Simulation summary

La2TiRh3P4 in P-4m2 was studied in r2SCAN, where its E_above_hull equals 88 meV atom⁻¹, its cohesive energy of the solid equals 5.51 eV atom⁻¹, its electronic DOS g(E<sub>F</sub>) equals 0.20 per eV per atom, its bare electronic specific heat coefficient γ equals 4.7 mJ/(mol K²) and its D<sub>calc</sub> equals 7.19 g/cm3.

Within r²SCAN+rVV10, orthorhombic Ba<sub>3</sub>As<sub>4</sub>P in Pnma, no. 62 is found to have an E_above_hull of 92 meV atom⁻¹, a cohesive energy of the solid of 3.81 eV atom⁻¹, an electronic DOS g(E<sub>F</sub>) of 0.10 per eV per atom, a bare electronic specific heat coefficient γ of 1.92 mJ/(mol K²) and a D<sub>calc</sub> of 5.14 g/cm3.

Within r2SCAN, orthorhombic ordered CaGa<sub>0.25</sub>Al<sub>0.75</sub> in Pmm2, no. 25 is found to have an E_above_hull of 36 meV atom⁻¹, a cohesive energy of the solid of 3.07 eV atom⁻¹, an electronic DOS g(E<sub>F</sub>) of 0.44 per eV per atom, a bare electronic specific heat coefficient γ of 2.08 mJ/(mol K²) and a D<sub>calc</sub> of 2.38 g/cm3.

Within r²SCAN+rVV10, Ag3AuTe2 in P-1 is found to have an E_above_hull of 14 meV atom⁻¹, a cohesive energy of the solid of 3.12 eV atom⁻¹, an electronic DOS g(E<sub>F</sub>) of 0.19 per eV per atom, a bare electronic specific heat coefficient γ of 2.64 mJ/(mol K²), a D<sub>calc</sub> of 9.24 g/cm3 and a SOC-corrected formation energy of -0.059 eV atom⁻¹. In the lab, Ag3AuTe2 (petzite, I4132) shows a density of 9.13 g/cm³.

hexagonal Zr<sub>6</sub>FeSn<sub>2</sub> in P-62m, no. 189 was studied in r2SCAN, where its E_above_hull equals 25 meV atom⁻¹, its cohesive energy of the solid equals 5.42 eV atom⁻¹, its electronic DOS g(E<sub>F</sub>) equals 0.96 per eV per atom, its bare electronic specific heat coefficient γ equals 20.25 mJ/(mol K²), its D<sub>calc</sub> equals 7.19 g/cm3 and its SOC-corrected formation energy equals -0.385 eV atom⁻¹.

Within r2SCAN, tetragonal Ta<sub>2</sub>NiPd<sub>9</sub> in P4/mmm, no. 123 is found to have an E_above_hull of 41 meV atom⁻¹, a cohesive energy of the solid of 5.14 eV atom⁻¹, an electronic DOS g(E<sub>F</sub>) of 0.32 per eV per atom, a bare electronic specific heat coefficient γ of 8.9 mJ/(mol K²), a D<sub>calc</sub> of 12.8 g/cm3 and a SOC-corrected formation energy of -0.348 eV atom⁻¹.

Within r2SCAN, VNiAl2 in P4/mmm is found to have an E_above_hull of 89 meV atom⁻¹, a cohesive energy of the solid of 4.55 eV atom⁻¹, an electronic DOS g(E<sub>F</sub>) of 0.49 per eV per atom, a bare electronic specific heat coefficient γ of 4.68 mJ/(mol K²) and a D<sub>calc</sub> of 5.12 g/cm3.

monoclinic TiTa<sub>2</sub>O<sub>6</sub> in C2/m, no. 12 was studied in r²SCAN+U, where its E_above_hull equals 32 meV atom⁻¹, its electronic DOS g(E<sub>F</sub>) equals 0.25 per eV per atom, its bare electronic specific heat coefficient γ equals 5.22 mJ/(mol K²), its D<sub>calc</sub> equals 8.00 g/cm3 and its SOC-corrected formation energy equals -3.121 eV atom⁻¹.